Q: What does MACE-MPA-0 (machine-learned potential) give for MgSnZn2O4 [P3m1]?
A: The conventional cell volume is 110.2 Å³ and the number of atoms in the cell is 8.

Q: What does r²SCAN give for Ag3VSe4 [P-43m]?
A: The conventional cell volume (Z = 1) is 234.5 Å³.

Task: estimate the r²SCAN result for hexagonal Y2Zn2Te [P-6m2, #187].
Answer: volume of the conventional unit cell (Z = 1) 121.9 Å³

Task: estimate the r2SCAN+D3(BJ) result for trigonal AsSeI [P3m1, #156].
Answer: cell volume V 85.77 Å³, number of atoms in the cell 3 and volume per atom 28.59 Å³

Q: What does LDA give for triclinic TiTeSe2S2 [P-1, #2]?
A: The cell volume (Z = 2) is 266.3 Å³.

Task: estimate the MACE-MPA-0 (machine-learned potential) result for monoclinic SnSi8C [Cm, #8].
Answer: conventional cell volume 390.5 Å³, number of atoms in the cell 20 and volume per atom 19.52 Å³

Q: What does r²SCAN give for hexagonal Rb2ZrO3 [P63/mcm, #193]?
A: The unit cell volume is 404.9 Å³ and the number of formula units Z is 4.

Q: What does r²SCAN give for BaTiO3 [Amm2]?
A: The unit cell volume (10 atoms) is 131.4 Å³ and the volume per atom is 13.14 Å³.

Task: estimate the r²SCAN result for orthorhombic Nb9Mn2Ge8 [Pnma, #62].
Answer: cell volume V 1247 Å³ and number of atoms in the cell 76

Task: estimate the r²SCAN result for orthorhombic Ga2Si2O7 [Fdd2, #43].
Answer: cell volume V (Z = 8) 954.8 Å³

Task: estimate the MACE-MPA-0 (machine-learned potential) result for tetragonal Sn2SrCaZr4O12 [I4/mmm, #139].
Answer: cell volume V 595.8 Å³, number of formula units Z 2 and volume per atom 14.90 Å³

Q: What does rVV10 give for monoclinic Hf3Ti2S5Se5 [Cm, #8]?
A: The unit cell volume is 697.2 Å³ and the number of formula units Z is 2.